DFT results

Calculations on ScAl2CrO6 in No. 146 with r2SCAN+U yield a cell volume V (hexagonal axes, 60 atoms) of 571.8 Å³.
With MS2, we obtain for Re2Al in I4/mmm a unit cell volume (6 atoms) of 84.30 Å³.
Calculations on FrAgF5 in No. 12 with SOGGA11 (remark: doubtful: it relaxed to a cell whose proportions differ from the given one's by over 8%) yield a unit cell volume (Z = 2) of 350.5 Å³.
Calculations on Si2GeC in No. 115 with GFN1-xTB (tight binding) yield a unit cell volume (Z = 1) of 65.22 Å³ and a volume per atom of 16.31 Å³.
With PBEsol+D3(BJ), we obtain for rocksalt SrO in No. 225 a cell volume V (Z = 4) of 131.6 Å³.
Calculations on MgCu2-type YFe2 with BEEF-vdW yield a unit cell volume (24 atoms) of 397.4 Å³ and a volume per atom of 16.56 Å³.
With DFT-r2SCAN, we obtain for ThNiBC in P4/nmm a cell volume V (8 atoms) of 105.7 Å³.
Calculations on BaCu3Se3 in Immm with DFT-r2SCAN yield a conventional cell volume of 631.1 Å³ and a number of atoms in the cell of 28.
Calculations on WMoP2I2 in P-6m2 with PBE+D3(BJ) yield a unit cell volume of 116.7 Å³ and a number of formula units Z of 1.
With r2SCAN+D3(BJ), we obtain for Ga4N2PAs in No. 121 a volume of the conventional unit cell (16 atoms) of 251.8 Å³ and a volume per atom of 15.74 Å³.
Calculations on Sc3O4 in Cmcm with DFT-r2SCAN yield a unit cell volume of 310.0 Å³ and a number of formula units Z of 4.
With DFT-r2SCAN, we obtain for SrCaS2O8 in No. 164 a volume of the conventional unit cell of 177.8 Å³ and a number of formula units Z of 1.
Calculations on Zr8Ga3Ge11BiTe in Amm2 with DFT-r2SCAN yield a unit cell volume of 1888 Å³ and a number of atoms in the cell of 96.
Calculations on Cd2PI in P3m1 with PET-MAD-S 1.6 (machine-learned potential) yield a unit cell volume (4 atoms) of 127.5 Å³ and a volume per atom of 31.88 Å³.
With DFT-PBE, we obtain for L12-ordered Fe3Pt a volume of the unit cell of 52.15 Å³, a number of formula units Z of 1 and a volume per atom of 13.04 Å³.
Calculations on CrFeB8 in P21/c with DFT-r2SCAN yield a conventional cell volume of 146.0 Å³ and a number of atoms in the cell of 20.
With PET-OMAD-S (machine-learned potential), we obtain for Cd3CTe in No. 47 a unit cell volume of 110.7 Å³, a number of atoms in the cell of 5 and a volume per atom of 22.14 Å³.
Calculations on InCdSb in No. 186 with PET-MAD-S 1.6 (machine-learned potential) yield a volume of the unit cell of 168.1 Å³ and a number of formula units Z of 2.
Calculations on NaCrOF3 in P21 with PBE+U yield a volume of the conventional unit cell of 163.8 Å³ and a number of atoms in the cell of 12.
With DFT-r2SCAN, we obtain for In3Al2As5 in Imm2 a unit cell volume of 520.8 Å³ and a number of formula units Z of 2.
Calculations on AcH2 in No. 225 with DFT-r2SCAN yield a volume of the unit cell of 207.4 Å³ and a number of formula units Z of 4.
Calculations on Co3IrSi4 in No. 146 with GFN1-xTB (tight binding) yield a unit-cell volume (hexagonal axes) of 296.9 Å³ and a number of atoms in the cell of 24.
With HSEsol, we obtain for RhPd2Sn in P4/mmm a cell volume (Z = 1) of 60.60 Å³.
With DFT (LDA), we obtain for In4TeSeS2 in P3m1 a cell volume V of 220.7 Å³ and a number of formula units Z of 1.